First-principles data

CdC12N2H10Br2 (P-1, #2) was studied in r²SCAN+rVV10, where its mean Bader charge (N) equals -1.33 e, its mean Bader charge (H) equals 0.08 e, its mean Bader charge (Cd) equals 1.15 e, its mean Bader charge (C) equals 0.16 e and its mean Bader charge (Br) equals -0.63 e.
HgLiNaO2 (P3m1, #156) was studied in r²SCAN, where its mean Bader charge (Na) equals 0.86 e, its mean Bader charge (Li) equals 0.88 e, its mean Bader charge (Hg) equals 0.76 e and its mean Bader charge (O) equals -1.25 e.